Computed values

formula  space group  theory  result
zirconium sulfocarbide MAX phase  -  DFT-r2SCAN  unit cell volume 124.1 Å³; number of atoms in the cell 8
Ti2AgAl3  P2/m, #10  DFT-HSE06  unit-cell volume (6 atoms) 96.41 Å³
Sc3Sb2Se  P-3m1, #164  DFT-PBEsol  cell volume (Z = 1) 136.7 Å³; volume per atom 22.78 Å³
KBa2SbO5  Immm, #71  DFT-PBEsol  cell volume V 312.0 Å³; number of formula units Z 2; volume per atom 17.33 Å³
Pb3Sn2S2Te3  C2  DFT (LDA)  unit cell volume (Z = 2) 569.4 Å³
Zr3Fe8Sn  R3m, #160  DFT-r2SCAN  unit cell volume (hexagonal axes, 36 atoms) 533.2 Å³
tellurium(II) oxide  P2_1, #4  r2SCAN+rVV10  conventional cell volume (80 atoms) 1682 Å³
LaScNi4  P6/mmm, #191  PET-OMat-S (machine-learned potential)  unit cell volume (Z = 1) 101.5 Å³